{"formula": "beta-indium monoselenide", "sg": "P63/mmc", "case": "cadmium interstitial defect (Cd(i))", "xc": "r²SCAN+rVV10, against HSE06's band edges", "energy separation between the deepest defect level and the nearest band edge [eV]": 0.31}
{"formula": "tetragonal barium titanate", "case": "copper at the titanium position (Cu(Ti))", "xc": "r²SCAN, against HSE06's band edges", "energy separation between the deepest defect level and the nearest band edge [eV]": 1.17}
{"formula": "MgZn3Te4", "sg": "I-42m", "case": "lithium at the zinc position (Li(Zn))", "xc": "r²SCAN, against HSE06's band edges", "energy separation between the deepest defect level and the nearest band edge [eV]": 0.14, "dopant acceptor ionization energy EA − EV [eV]": 0.14}